Simulation summary

Fe₆InPb₅ (Imm2) by PET-OMat-S (machine-learned potential) => heat of formation 0.3 eV atom⁻¹